With r2SCAN+rVV10, we obtain for C6H6CuN2O4 (C2/c, monoclinic) a N 2p PDOS per atom integrated over occupied states of 3.2, a centre of gravity of the occupied N 2p states with respect to the top of the valence band of -5.21 eV, a H 1s PDOS per atom integrated over occupied states of 0.7 and a centre of gravity of the occupied H 1s states with respect to the top of the valence band of -6.50 eV. With PBEsol, we obtain for neutral calcium on the iridium site in CaIrCoSi2 (I-4m2, tetragonal) (25-atom supercell, referenced to the pure elements) an E_f of 4.5 eV. With r²SCAN, we obtain for AgZnIn2 (Amm2, orthorhombic) an interband ε2 at 3 eV of 6.4 and an interband ε2 at 5 eV of 1.5. With r2SCAN with HSE06 band edges, we obtain for the barium self-interstitial in α-BaCu2Se2 (optimal growth conditions for forming the defect) (remark: further charges may be stable) a formation energy ΔEf with the Fermi level at the center of the bandgap of 6.11 eV. With r²SCAN, we obtain for IrBiP (P21/c) (at 600 K) a frequency ω at which the normalized cumulative κL of 100 nm grains reaches 50% of 69 cm⁻¹ and a frequency ω at which the normalized cumulative κL of 100 nm grains reaches 90% of 117 cm⁻¹. Calculations on melt-quenched amorphous Si0.65Al0.35O1.282N0.362 with r2SCAN with HSE06's shift (remark: a learned potential made the glass) yield a theoretical optical gap E_opt from Tauc extrapolation of 5.819 eV and a refractive index at 633 nm of 1.672. Calculations on Y6AgTe5 (C2/m, monoclinic) with r2SCAN+rVV10 yield a principal EFG component Vzz at the Ag site of -1.86 ×10²¹ V/m² and an EFG asymmetry parameter η at the Ag site of 0.69. With r2SCAN+rVV10, we obtain for Cs6OCl4 (R-3c) a convex hull distance ΔE_hull of 7 meV atom⁻¹, a cohesive energy of 3.19 eV per atom and a theoretical density of 3.86 g cm⁻³. With r2SCAN+rVV10, we obtain for Cs2NaPmCl6 (Fm-3m, cubic) a V/N of 31 Å³ per atom. With r2SCAN+U, we obtain for ZnFeP2O7 (P-1) a bulk modulus K of 113 GPa. Calculations on AlGa3PAsSb2 (Pm, monoclinic) with SevenNet-0 (machine-learned potential) yield a V/N of 26 Å³ per atom. With r2SCAN+U, we obtain for Sr2LaCu3O6 (P4/mmm) a mean atoms-in-molecules (AIM) basin volume for Sr of 17.9 Å3, a mean atoms-in-molecules (AIM) basin volume for La of 16.9 Å3, a mean atoms-in-molecules (AIM) basin volume for Cu of 14.3 Å3 and a mean atoms-in-molecules (AIM) basin volume for O of 13.0 Å3.